Computed values

| Formula | Functional | Remark | Vibrational entropy at 300 K [k_B per atom] | Zero-point energy [meV/atom] |
|---|---|---|---|---|
| amorphous As31Sb26S25Se18 | r2SCAN+rVV10 | a learned potential made the glass | 4.77 | 28.2 |
| amorphous 45.5ZnO-13.6B2O3-20.5GeO2-20.5SiO2 (mol%) | r2SCAN+rVV10 | a learned potential made the glass | 2.14 | 90.0 |
| amorphous 53Nb2O5-47La2O3 (mol%) | r2SCAN+rVV10 | a learned potential made the glass | 2.66 | 63.9 |
| Cu51La49 glass | DFT-r2SCAN | a learned potential made the glass | 5.75 | 17.8 |
| amorphous 53.8Al2O3-38.5SiO2-7.7ZrO2 (mol%) | r2SCAN+rVV10 | a learned potential made the glass | 1.64 | 93.8 |
| amorphous Si56Al32Zr12 oxide | r2SCAN+rVV10 | a learned potential made the glass | 1.78 | 96.0 |
| Ni71P23Si6 glass | DFT-r2SCAN | a learned potential made the glass | 3.36 | 42.0 |
| amorphous Ga40In32Zn28 oxide | r2SCAN+rVV10 | a learned potential made the glass | 2.61 | 63.8 |
| amorphous N50W36Si14 | DFT-r2SCAN | a learned potential made the glass | 2.38 | 73.4 |
| amorphous Si21Se52Te27 | r2SCAN+rVV10 | a learned potential made the glass | 4.87 | 31.6 |
| amorphous 17.6Ga2O3-35.3GeO2-23.5WO3-23.5ZnO (mol%) | r2SCAN+rVV10 | a learned potential made the glass | 2.47 | 73.3 |
| amorphous 67.5TiO2-32.5Al2O3 (mol%) | r2SCAN+rVV10 | a learned potential made the glass | 1.78 | 82.7 |
| amorphous As25Te57Se18 | r2SCAN+rVV10 | a learned potential made the glass | 5.77 | 20.1 |
| Co76B13Zr11 glass | DFT-r2SCAN | a learned potential made the glass | 3.36 | 42.5 |
| amorphous 57.5In2O3-22SiO2-20.5WO3 (mol%) | r2SCAN+rVV10 | a learned potential made the glass | 2.53 | 69.4 |
| amorphous Al0.54Hf0.46O1.603N0.084 | r2SCAN+rVV10 | a learned potential made the glass | 2.01 | 79.4 |
| Ca68Ti20La12 glass | DFT-r2SCAN | a learned potential made the glass; the alloy has partly unmixed; some cells are partly ordered | 5.11 | 22.3 |
| amorphous 59SiO2-15.6B2O3-25.4CaO (mol%) | r2SCAN+rVV10 | a learned potential made the glass | 1.84 | 103 |
| amorphous Si45C23H21N11 (mass density 2.408 g cm⁻³) | r2SCAN+rVV10 | a learned potential made the glass | 1.24 | 124 |
| amorphous Si59Al25La16 oxynitride with 27% N | r2SCAN+rVV10 | a learned potential made the glass | 1.76 | 95.3 |
| amorphous 90La2O3-10Al2O3 (mol%) | r2SCAN+rVV10 | a learned potential made the glass | 3.14 | 50.9 |
| amorphous Hf0.5Si0.5O0.8N0.8 | r2SCAN+rVV10 | a learned potential made the glass | 1.95 | 88.1 |
| amorphous Si0.68B0.32O0.736N0.736 | r2SCAN+rVV10 | a learned potential made the glass | 1.35 | 117 |
| amorphous Si0.72Zr0.21Al0.07O0.405N1.04 | r2SCAN+rVV10 | a learned potential made the glass | 1.52 | 101 |
| Co90Hf10 glass | DFT-r2SCAN | a learned potential made the glass; some cells are partly ordered | 3.76 | 34.5 |
| amorphous 60.2Ga2O3-25In2O3-14.8ZnO (mol%) | r2SCAN+rVV10 | a learned potential made the glass | 2.45 | 67.2 |
| amorphous Zn62W20Ge18 oxide | r2SCAN+rVV10 | a learned potential made the glass | 2.66 | 67.6 |
| amorphous Ge30S50Se20 | r2SCAN+rVV10 | a learned potential made the glass | 3.97 | 39.1 |
| amorphous Al40Hf38La22 oxide | r2SCAN+rVV10 | a learned potential made the glass | 2.29 | 72.5 |
| amorphous Al61Zr32Nb7 oxide | r2SCAN+rVV10 | a learned potential made the glass | 1.85 | 81.7 |
| amorphous 52Ta2O5-35Ga2O3-13Nb2O5 (mol%) | r2SCAN+rVV10 | a learned potential made the glass | 2.43 | 71.8 |
| amorphous 65.2ZnO-12.4Ga2O3-22.5WO3 (mol%) | r2SCAN+rVV10 | a learned potential made the glass | 2.72 | 66.0 |